According to r2SCAN+rVV10, a (111)-oriented CsCl-type SrTe surface [Pm-3m, No. 221] has a γ_surf of 0.5 J/m2. According to r2SCAN+D4, a (001)-oriented triclinic BF13SOC2 surface [P1, No. 1] has a γ_surf of 0.1 J/m2. At the LAK level, the (001) surface of HfSn2GeO8 [Immm] (10.0 Å film) (remark: doubtful: it includes the strain energy of another functional's geometry) shows a γ_surf of 1.4 J/m2. At the HSE06 hybrid DFT level, a (11-20)-oriented rhombohedral V2CS surface [R-3m, No. 166] (7.6-Å-thick slab) (remark: doubtful: it includes the strain energy of another functional's geometry) shows a γ_surf of 2.2 J/m2. At the r2SCAN meta-GGA level, a (111)-oriented orthorhombic Ni2Sc6Ge surface [Immm, No. 71] (spin-unpolarized) shows a γ_surf of 1.4 J/m2. At the r2SCAN meta-GGA level, a (100)-oriented pyrite-type PdF2 surface (top layer F, then Pd) shows a γ_surf of 0.8 J/m2. According to LDA+U, a (010)-oriented orthorhombic Ru2GdB2 surface [Fddd, No. 70] (8.9-Å-thick slab) (remark: doubtful: it includes the strain energy of another functional's geometry) has a γ_surf of 2.4 J/m2. According to r2SCAN meta-GGA, a (111)-oriented orthorhombic Fe4Nd2Ba2O11 surface [Cmmm, No. 65] has a γ_surf of 1.1 J/m2. At the r2SCAN meta-GGA level, a (100)-oriented orthorhombic Pd4Te surface [Fdd2, No. 43] (9.6-Å-thick slab) (remark: doubtful: it includes the strain energy of another functional's geometry) shows a γ_surf of 0.9 J/m2. According to r2SCAN+rVV10, a (101)-oriented orthorhombic BeSr2As2 surface [Pmmn, No. 59] has a γ_surf of 0.7 J/m2. According to r2SCAN meta-GGA, a (100)-oriented orthorhombic GaPtNd surface [Pnma, No. 62] (top layer Nd, then Ga) has a γ_surf of 1.3 J/m2. According to r2SCAN+rVV10, a (010)-oriented orthorhombic AlYS3 surface [Ama2, No. 40] has a γ_surf of 0.1 J/m2.